Calculated properties

r2SCAN+U run on LuV2O6 (P-1) finished: Cv (T = 50 K) = 22.5 J/(mol K), Cv (T = 100 K) = 64.8 J/(mol K), Cv (T = 200 K) = 129.6 J/(mol K), Cv (T = 298 K) = 164.7 J/(mol K), Cv (T = 600 K) = 205.2 J/(mol K), Cv (T = 1000 K) = 216.9 J/(mol K)
r2SCAN run on Ta5Nb6Pt (Immm) finished: convex hull distance ΔE_hull = 33 meV/atom, atomisation energy per atom = 7.15 eV/atom, total DOS at the Fermi energy = 0.91 per eV per atom, γ_band = 25.7 mJ/(mol K²), mass per unit volume = 12.96 g/cm³, energy of formation including the spin-orbit interaction = -0.144 eV/atom
r2SCAN, harmonic, at constant volume run on ErHgGa (P63mc) finished: harmonic heat capacity at 298 K by r2SCAN = 72.9 J/(mol K)
r2SCAN run on Cu2MnSiSe4 (Pmn21) finished: Cv (T = 50 K) = 66.4 J/(mol K), Cv (T = 100 K) = 126.4 J/(mol K), Cv (T = 200 K) = 172.0 J/(mol K), Cv (T = 298 K) = 185.6 J/(mol K), Cv (T = 600 K) = 196.0 J/(mol K), Cv (T = 1000 K) = 198.4 J/(mol K)
PBEsol+DMFT run on LiNi2P2 (I4/mmm), +3% (001) biaxial strain finished: γ = 7.300 mJ/(mol K²)
PBEsol run on Mg3Sr (Fm-3m) finished: lowest zone-centre optic mode frequency (negative when imaginary) = 152.2 cm^-1, mean coefficient of linear thermal expansion at room temperature = 26.92 ppm/K, mean Gruneisen parameter ⟨γ⟩ (300 K) = 1.559, molar heat capacity at constant pressure and 300 K = 100.96 J/(mol K), entropy at 298.15 K = 151.92 J/(mol K)
PBEsol+DMFT run on TaCo6Cu (P4/mmm), +1% strain applied along the [001] axis finished: γ = 78.496 mJ/(mol K²)
r2SCAN run on Sc5Zn2Sn (I4/mcm) finished: convex hull distance ΔE_hull = 17 meV/atom, atomisation energy per atom = 3.74 eV/atom, total DOS at the Fermi energy = 0.46 per eV per atom, γ_band = 8.64 mJ/(mol K²), mass per unit volume = 4.62 g/cm³, energy of formation including the spin-orbit interaction = -0.450 eV/atom
r2SCAN run on YCrS3 (Pnma) finished: Cv (T = 50 K) = 21.5 J/(mol K), Cv (T = 100 K) = 60.5 J/(mol K), Cv (T = 200 K) = 100.0 J/(mol K), Cv (T = 298 K) = 112.5 J/(mol K), Cv (T = 600 K) = 121.5 J/(mol K), Cv (T = 1000 K) = 123.5 J/(mol K)
r2SCAN run on Sc2SeS (R-3m) finished: convex hull distance ΔE_hull = 41 meV/atom, atomisation energy per atom = 5.36 eV/atom, total DOS at the Fermi energy = 0.48 per eV per atom, γ_band = 4.52 mJ/(mol K²), mass per unit volume = 4.39 g/cm³
PBEsol run on Sc2C3N6 (C2/m) finished: lowest zone-centre optic mode frequency (negative when imaginary) = 157.4 cm^-1, average ε_∞ = 5.902, mean coefficient of linear thermal expansion at room temperature = 9.995 ppm/K, mean Gruneisen parameter ⟨γ⟩ (300 K) = 1.325, molar heat capacity at constant pressure and 300 K = 178.6 J/(mol K), entropy at 298.15 K = 160.5 J/(mol K)
r2SCAN run on Sc4CuAg (F-43m) finished: convex hull distance ΔE_hull = 0.0 meV/atom, atomisation energy per atom = 4.01 eV/atom, total DOS at the Fermi energy = 1.03 per eV per atom, γ_band = 14.64 mJ/(mol K²), mass per unit volume = 4.74 g/cm³
r2SCAN run on ScPdAgAl (F-43m) finished: convex hull distance ΔE_hull = 49 meV/atom, atomisation energy per atom = 4.27 eV/atom, total DOS at the Fermi energy = 0.50 per eV per atom, γ_band = 4.68 mJ/(mol K²), mass per unit volume = 7.09 g/cm³
r2SCAN run on V6GaSn (Pm-3) finished: convex hull distance ΔE_hull = 35 meV/atom, atomisation energy per atom = 4.44 eV/atom, total DOS at the Fermi energy = 0.83 per eV per atom, γ_band = 15.60 mJ/(mol K²), mass per unit volume = 6.86 g/cm³, energy of formation including the spin-orbit interaction = -0.177 eV/atom
r2SCAN run on Ta5Co4P4 (I4/m) finished: convex hull distance ΔE_hull = 18 meV/atom, atomisation energy per atom = 6.30 eV/atom, total DOS at the Fermi energy = 0.53 per eV per atom, γ_band = 16.4 mJ/(mol K²), mass per unit volume = 12.37 g/cm³, energy of formation including the spin-orbit interaction = -0.748 eV/atom
r2SCAN run on Sr2Pd3AuAl4 (P-4m2) finished: convex hull distance ΔE_hull = 66 meV/atom, atomisation energy per atom = 4.10 eV/atom, total DOS at the Fermi energy = 0.51 per eV per atom, γ_band = 12.0 mJ/(mol K²), mass per unit volume = 6.51 g/cm³, energy of formation including the spin-orbit interaction = -0.739 eV/atom